AgAuSn2 (P4/mmm) by DFT (LDA) → average DOS within approximately ±0.2 eV of the Fermi level 0.436 states/eV per atom, shear modulus (VRH average) 4.17 GPa, polycrystalline Young's modulus (Hill) 12.34 GPa, C11 91.98 GPa, C12 89.54 GPa, C13 89.93 GPa
CrB-type ZrSi by DFT-PBEsol → average DOS within approximately ±0.2 eV of the Fermi level 0.280 states/eV per atom
NbMoTe4 (Amm2) by DFT-r2SCAN → average DOS within approximately ±0.2 eV of the Fermi level 0.539 states/eV per atom
NbV4W (F-43m) by DFT-HSE06 → average DOS within approximately ±0.2 eV of the Fermi level 0.209 states/eV per atom, shear modulus (VRH average) 91.27 GPa, polycrystalline Young's modulus (Hill) 243.2 GPa, C11 361.6 GPa, C12 181.7 GPa, C44 92.13 GPa
Pb2GeSi7 (R3m), on the lattice of Sn2GeSi7 by DFT (LDA) → average DOS within approximately ±0.2 eV of the Fermi level 0.114 states/eV per atom
ScCu4In (F-43m) by r2SCAN+rVV10 → average DOS within approximately ±0.2 eV of the Fermi level 0.096 states/eV per atom
Hf2BSe (R3m) by optB88-vdW → average DOS within approximately ±0.2 eV of the Fermi level 0.423 states/eV per atom, average Fermi velocity 4.173 10⁵ m/s
Zr2Co2Sn (P4/mbm), +3% uniaxial strain along [001], other dimensions held by DFT-r2SCAN → average DOS within approximately ±0.2 eV of the Fermi level 0.845 states/eV per atom, E(ε) − E(0) 9.148 meV/atom, axial stress under uniaxial loading (tensile positive) 5.689 GPa
SrMgAl3 (I-4m2) by DFT-HSE06 → average DOS within approximately ±0.2 eV of the Fermi level 0.226 states/eV per atom
SrMgCu2Zn2 (P-3m1) by OFR2 → average DOS within approximately ±0.2 eV of the Fermi level 0.436 states/eV per atom
WCr2 (001) (I4/mmm), 8.8 Å film by DFT-r2SCAN → average DOS within approximately ±0.2 eV of the Fermi level 0.742 states/eV per atom, spin polarization around the Fermi energy 49.41 %, maximum local spin moment 3.289 Bohr magnetons
BaAl2SnO6 (P4/mmm) by rSCAN → average DOS within approximately ±0.2 eV of the Fermi level 0.135 states/eV per atom
NbAu3 (P4/nmm) by DFT-r2SCAN → average DOS within approximately ±0.2 eV of the Fermi level 0.698 states/eV per atom
ZrV3B4 (Pmm2) by DFT-PBEsol → average DOS within approximately ±0.2 eV of the Fermi level 0.323 states/eV per atom, shear modulus (VRH average) 192.8 GPa, polycrystalline Young's modulus (Hill) 458.1 GPa, ν_VRH 0.188, v_L (polycrystal) 9.161 km s⁻¹, v_t (polycrystal) 5.678 km s⁻¹
Li8Ga (I4/mmm) by DFT-r2SCAN (remark: doubtful) → average DOS within approximately ±0.2 eV of the Fermi level 0.370 states/eV per atom
Cu2HPTe4 (P1) by PBEsol+D3(BJ) → average DOS within approximately ±0.2 eV of the Fermi level 0.095 states/eV per atom
CaCu2Si (11-20) (R-3m), 8.1 Å film by DFT-PBEsol → average DOS within approximately ±0.2 eV of the Fermi level 0.399 states/eV per atom
HfRuRhGa (F-43m) by WC → average DOS within approximately ±0.2 eV of the Fermi level 0.096 states/eV per atom
LaCu2Ga2 (P4/nmm) by DFT-HSE06 → average DOS within approximately ±0.2 eV of the Fermi level 0.514 states/eV per atom
BaFeRhP2 (I-4m2), +1% uniaxial strain along [001] by DFT (LDA) → average DOS within approximately ±0.2 eV of the Fermi level 0.455 states/eV per atom
KSmSe2 (R-3m) by PBEsol+SOC → average DOS within approximately ±0.2 eV of the Fermi level 2.060 states/eV per atom, maximum local spin moment 5.154 Bohr magnetons, maximum magnitude of the site-projected orbital moment 1.989 Bohr magnetons
WRuAl2 (Ama2) by DFT-r2SCAN (remark: doubtful) → average DOS within approximately ±0.2 eV of the Fermi level 0.513 states/eV per atom
Mn2IrAl2B2 (Cmmm), on the lattice of Mn2CoAl2B2 by DFT-PBEsol → average DOS within approximately ±0.2 eV of the Fermi level 0.499 states/eV per atom, spin polarization around the Fermi energy 21.59 %, maximum local spin moment 0.365 Bohr magnetons
CNb2 (P-3m1) by DFT-r2SCAN → average DOS within approximately ±0.2 eV of the Fermi level 0.334 states/eV per atom, average Fermi velocity 3.489 10⁵ m/s
PtAu (R-3m) by MS2 → average DOS within approximately ±0.2 eV of the Fermi level 0.598 states/eV per atom, average Fermi velocity 6.428 10⁵ m/s
NiAl2Se4 (C2/m) by DFT (LDA) (remark: not the ground state; doubtful) → average DOS within approximately ±0.2 eV of the Fermi level 0.476 states/eV per atom
ScNi2Si (P63/mmc) by r2SCAN-L → average DOS within approximately ±0.2 eV of the Fermi level 0.513 states/eV per atom
AuCuSn3 (P-1) by DFT-r2SCAN → average DOS within approximately ±0.2 eV of the Fermi level 0.403 states/eV per atom
Zr2AuAl2 (100) (P4/mbm), 16.4 Å film by DFT-HSE06 → average DOS within approximately ±0.2 eV of the Fermi level 0.306 states/eV per atom
Rh2AgSn4 (10-11) (R-3m), 7.3 Å film by DFT-HSE06 → average DOS within approximately ±0.2 eV of the Fermi level 0.400 states/eV per atom
CoPd5 (Cmmm), at 5 GPa by DFT-r2SCAN (remark: doubtful) → average DOS within approximately ±0.2 eV of the Fermi level 0.955 states/eV per atom, spin polarization around the Fermi energy -47.43 %
Ti5Mo3 (P4/mmm) by DFT-HSE06 → average DOS within approximately ±0.2 eV of the Fermi level 0.933 states/eV per atom